DFT results

compound	symmetry	case	theory	remark	electronic DOS in a window of about ±0.4 eV centered on the Fermi energy [states/eV per atom]
Cr2B	Fddd	+4.5% uniaxial strain along [100], other dimensions held	DFT (PBEsol)	doubtful: the average over energy may be far from the value at the Fermi level itself, and can even change the other way	0.845